* C4H10N2O4 [Pccn, no. 56], biaxial ε∥ = +1%, (010) plane: r2SCAN+D3(BJ)-ATM strain energy Es 0.142 meV/atom, direction-averaged in-plane stress σip (positive for tension) 0.270 GPa
* intermetallic Cu3Sn [P63/mmc, no. 194], under +1.5% shear between [1-100] and [11-20]: PET-OMAD-S (machine-learned potential) strain energy Es 0.028 meV/atom, tangential stress 0.262 GPa
* calcium copper fluoride Ca2CuF8 [C2/m, no. 12], biaxial ε∥ = +3%, (010) plane: SevenNet-l3i5 (machine-learned potential) strain energy Es 10.10 meV/atom, direction-averaged in-plane stress σip (positive for tension) 3.744 GPa
* IrSbP [P21/c, no. 14], ε_biax = +1.6% in the (001) plane, all other strains zero: SevenNet-0 (machine-learned potential) strain energy Es 8.592 meV/atom, direction-averaged in-plane stress σip (positive for tension) 4.313 GPa
* Sb2S2Te [R-3m, no. 166], biaxial ε∥ = -0.75%, (0001) plane: r2SCAN+D3(BJ) strain energy Es 0.959 meV/atom, direction-averaged in-plane stress σip (positive for tension) -0.749 GPa
* wurtzite gallium phosphide [P63mc, no. 186], ε_biax = +1.5% in the (11-20) plane, all other strains zero: GGA-PBEsol strain energy Es 5.353 meV/atom, direction-averaged in-plane stress σip (positive for tension) 2.967 GPa
* CN [Pnnm, no. 58], biaxial ε∥ = -3%, (010) plane: GGA-PBEsol strain energy Es 37.50 meV/atom, direction-averaged in-plane stress σip (positive for tension) -33.44 GPa
* calcium platinum oxide CaPtO3 [Cmcm, no. 63], under +2.25% shear between [100] and [010]: PET-OMAD-S (machine-learned potential) strain energy Es 1.436 meV/atom, tangential stress 1.794 GPa